First-principles data

Within r²SCAN, Cu3ILa4Si3 (P-6m2, no. 187) is found to have a mean atomic volume of 24.1 A^3/atom.
Al0.875Ga0.125As/AlAs0.6875P0.3125 on GaAs(001) was studied in HSE06 + spin-orbit coupling, where its band offset CBM(AlAs0.6875P0.3125) − CBM(Al0.875Ga0.125As) equals -0.217 eV, its band offset VBM(Al0.875Ga0.125As) − VBM(AlAs0.6875P0.3125) equals 0.182 eV, its calculated Eg(Al0.875Ga0.125As) equals 1.965 eV and its calculated Eg(AlAs0.6875P0.3125) equals 1.930 eV.
Ga2Rh (I4/mcm, no. 140) was studied in r²SCAN (remark: doubtful), where its mean atomic volume equals 16.9 A^3/atom.
orthorhombic TiSi(210) deposited on wolframite-type ZnWO4(010) was studied in r2SCAN+rVV10 (remark: this method failed a lab check: work of separation), where its ideal work of separation equals 0.95 J/m².